Calculated properties

Co4PtPd3 (space group R3m) | MACE-MPA-0 (machine-learned potential) | unit-cell volume (hexagonal axes, 24 atoms): 323.3 Å³